Calculated properties

Task: estimate the r2SCAN+U+rVV10 result for MnF₄ (space group P4₂/mnm).
Answer: total magnetic moment per formula unit 0.00 Bohr magnetons

Q: What does PBEsol+SOC give for Rh₃Cr₂ (space group I4/mmm) (remark: other calculations of this phase find no net moment)?
A: The magnetic moment is 4.12 μB/formula unit.

Q: What does r2SCAN give for VAl₂LiN₄ (space group P2/m)?
A: The magnetic moment is 0.00 μB/formula unit.

Task: estimate the r2SCAN result for scheelite-type OsKO₄.
Answer: magnetic moment 0.00 μB/formula unit

Q: What does r2SCAN+rVV10 give for GaCr₂Lu (space group Fm-3m)?
A: The total magnetic moment is 0.00 μB/formula unit.

Q: What does r2SCAN give for Rh₃ScO₆ (space group Pca2₁)?
A: The total magnetic moment is 0.00 μB/formula unit.

Task: estimate the PBEsol result for Co2PtTe6 (space group P-31m).
Answer: magnetic moment per formula unit 0.00 μB

Q: What does r2SCAN give for ScNbIn2 (space group P4/mmm)?
A: The total moment μ_tot is 0.00 μB per formula unit.

Task: estimate the HSE06 result for AlMgLa₃BaO₈ (space group Amm2).
Answer: magnetic moment per formula unit 0.00 μB

Q: What does r2SCAN+U give for FeF₃ (space group Imma)?
A: The total magnetic moment per formula unit is 0.00 μB.

Task: estimate the LDA result for MnTe2 (space group R-3m).
Answer: total magnetic moment 2.98 μB/formula unit

Task: estimate the r2SCAN result for Pt₂LuGe (space group Pnma).
Answer: magnetic moment 0.00 μB/formula unit

Task: estimate the PBE+U result for ZrEuC₄ (space group C2/m) (remark: another spin order may be lower).
Answer: total magnetic moment 6.76 μB per formula unit

Task: estimate the r2SCAN result for HfScKO₄ (space group Pmma).
Answer: magnetic moment per formula unit 0.00 μB

Q: What does LDA give for Co₄Cu₃Ge₂ (space group P-3m1) (remark: another spin order may be lower)?
A: The net moment is 1.71 μB/formula unit.

Task: estimate the HSE06 result for FeHf₂N (space group R3m) (remark: another spin order may be lower).
Answer: total spin moment 1.42 μB per formula unit

Q: What does PBEsol give for Ni₂SrAs₂ (space group I4/mmm)?
A: The total magnetic moment per formula unit is 0.00 Bohr magnetons.

Task: estimate the r2SCAN result for ErNb4C5 (space group C2/m) (remark: 4f moments left out).
Answer: total spin moment 0.00 μB per formula unit

Task: estimate the r2SCAN+rVV10 result for Cr₃LaAs₃ (space group P1).
Answer: net magnetic moment 1.59 μB per formula unit

Task: estimate the LDA result for HMnO₂ (space group P2₁/c) (remark: other calculations of this phase find no net moment).
Answer: magnetic moment 2.0 μB/formula unit

Q: What does r2SCAN+D4 give for MoO₂Br₂ (space group Cc)?
A: The magnetic moment per formula unit is 0.00 μB.

Q: What does r2SCAN give for Ta₄Si₂C₃ (space group P-3m1)?
A: The total spin moment is 0.00 μB per formula unit.

Q: What does PW91 give for cubic RuSrO₃?
A: The magnetic moment is 1.34 μB/formula unit.

Task: estimate the r2SCAN+rVV10 result for InCd₂LiTe₄ (space group I-42m).
Answer: magnetic moment 0.00 μB/formula unit

Q: What does r2SCAN+SOC give for NaPrRuH6 (space group F-43m) (remark: another spin order may be lower)?
A: The total spin moment is 1.99 μB per formula unit.

Q: What does PBEsol give for Ni₂SbTe (space group P-6m2)?
A: The total moment μ_tot is 0.00 μB per formula unit.

Task: estimate the HSE06 result for Ti₂KF₇ (space group Cmmm) (remark: another spin order may be lower).
Answer: total spin moment per formula unit 2.0 μB

Task: estimate the r2SCAN result for Sc₆SiTe₂ (space group Pnma).
Answer: total magnetic moment per formula unit 0.00 μB

Task: estimate the r2SCAN+rVV10 result for RbIO4 (space group I41/a).
Answer: total spin moment 0.00 μB/formula unit

Q: What does HSE06 give for IrBi₃O₆ (space group Ia-3)?
A: The total magnetic moment per formula unit is 0.00 μB.

Q: What does r2SCAN give for CsTaP₂O₈ (space group C2/m)?
A: The net moment is 0.00 μB/formula unit.

Task: estimate the r2SCAN result for PtBaSbO₆ (space group P312).
Answer: net moment per formula unit 1.00 μB